When Ag on the Zn site (Ag$_{Zn}$) (site 3 of 3) in Ca$_2$Zn$_4$AlGe$_3$ (P$\bar{4}$m2) (1 in 16) is calculated with MACE-MPA-0 (machine-learned potential), the energy of substitution is 0.04 eV.
We ran r²SCAN on Ca$_5$N$_2$S$_2$ (C2/m) (at 600 K) and found that its frequency below which phonons contribute 50% of κ$_L$ is 64 cm^-1 and its frequency below which phonons contribute 90% of κ$_L$ is 228 cm^-1.
When EuZn$_{11}$ (I4$_1$/amd) is calculated with r²SCAN, the bulk modulus B$_0$ is 86 GPa.
When Gd$_3$(BO$_3$)S$_3$ (P$\bar{1}$) is calculated with r²SCAN, the V$_{zz}$ at the B nucleus is 2.73 ×10²¹ V/m², the EFG asymmetry parameter η at the B site is 0.03, the size of the B NMR quadrupolar coupling C$_Q$ is 2.68 MHz and the highest nuclear quadrupole resonance frequency of boron is 1.34 MHz.
We ran r2SCAN+rVV10 on La4SiSbS2 (P2/m, #10) and found that its average net Bader charge per La atom is 1.60 e, its average net Bader charge per Si atom is -1.86 e, its average net Bader charge per Sb atom is -1.61 e and its average net Bader charge per S atom is -1.46 e.
When Ba$_2$MnTeO$_6$ (P4/mmm) (P4/mmm order with 33% unlike pairs) is calculated with HISS, the total magnetic moment per atom is 0.40 μB/atom.
We ran r²SCAN on Ba$_2$Pd$_4$AuSn$_3$ (P$\bar{4}$m2) and found that its D(E$_F$) with spin-orbit interaction is 0.55 per eV per atom.
When Ba$_2$RuH$_6$ (Fm$\bar{3}$m) is calculated with r²SCAN, the average Bader volume of Ba is 26.3 Å³, the average Bader volume of Ru is 17.2 Å³ and the average Bader volume of H is 9.9 Å³.